First-principles data

Calculations on GdYP<sub>2</sub>O<sub>8</sub> (space group I-4m2) with r²SCAN yield a mass density of 4.95 g/cm^3, an E<sub>compound</sub> − E<sub>competing</sub> phases of 2 meV per atom and an atomization energy per atom of 6.41 eV per atom.
Calculations on HfMo2O8 (space group P-3m1) with r²SCAN+rVV10 yield a mass density of 4.91 g/cm^3, an E<sub>compound</sub> − E<sub>competing</sub> phases of 27 meV per atom and an atomization energy per atom of 6.32 eV per atom.
Calculations on MoTi (space group Pm-3m) with r²SCAN yield a mass density of 7.62 g/cm^3, an E<sub>compound</sub> − E<sub>competing</sub> phases of 86 meV per atom, an atomization energy per atom of 5.16 eV per atom and a DOS at E<sub>F</sub> of 1.81 per eV per atom.
Calculations on K2NiH6 (space group Fm-3m) with r²SCAN yield a mass density of 1.91 g/cm^3, an E<sub>compound</sub> − E<sub>competing</sub> phases of -57 meV per atom and an atomization energy per atom of 2.54 eV per atom.
Calculations on Sn<sub>4</sub>AsSe<sub>3</sub> (space group Pm-3m) with r²SCAN yield a mass density of 6.22 g/cm^3, an E<sub>compound</sub> − E<sub>competing</sub> phases of 71 meV per atom, an atomization energy per atom of 3.23 eV per atom and a DOS at E<sub>F</sub> of 0.40 per eV per atom.
Calculations on SnPbBr<sub>2</sub> (space group R-3m) with r²SCAN+rVV10 yield a mass density of 4.53 g/cm^3, an E<sub>compound</sub> − E<sub>competing</sub> phases of 453 meV per atom, an atomization energy per atom of 2.72 eV per atom and a DOS at E<sub>F</sub> of 0.06 per eV per atom.
Calculations on Hg<sub>3</sub>K<sub>2</sub>Te<sub>4</sub> (space group Ibam) with r²SCAN+rVV10 yield a mass density of 6.24 g/cm^3, an E<sub>compound</sub> − E<sub>competing</sub> phases of 24 meV per atom and an atomization energy per atom of 2.12 eV per atom.
Calculations on CrNbVO6 (space group P42nm) with r²SCAN+U yield a mass density of 5.13 g/cm^3 and an E<sub>compound</sub> − E<sub>competing</sub> phases of 7 meV per atom.
Calculations on Re<sub>3</sub>VPa<sub>2</sub> (space group P6<sub>3</sub>/mmc) with r²SCAN yield a mass density of 16.33 g/cm^3, an E<sub>compound</sub> − E<sub>competing</sub> phases of 80 meV per atom, an atomization energy per atom of 6.84 eV per atom and a DOS at E<sub>F</sub> of 1.36 per eV per atom.
With r²SCAN, we obtain for LiSc3Ni2Sb3 (space group Imm2) a mass density of 5.98 g/cm^3, an E<sub>compound</sub> − E<sub>competing</sub> phases of 127 meV per atom, an atomization energy per atom of 4.23 eV per atom and a DOS at E<sub>F</sub> of 0.29 per eV per atom.
With PBEsol, we obtain for Rh<sub>6</sub>TiMgB (space group F-43m) a mass density of 9.72 g/cm^3 and a DOS at E<sub>F</sub> of 0.58 per eV per atom.
Calculations on body-centered cubic W with PBEsol yield a mass density of 19.43 g/cm^3, a mean nearest-neighbour (NN) spacing of 2.733 angstrom, a unit cell dimension a of 3.156 angstrom and a mean distance between the tungsten site and the 8 closest atoms of 2.733 angstrom. When it is measured, the density is 19.3 g/cm³ (bulk) and a = 3.16 Å (bcc, 298 K).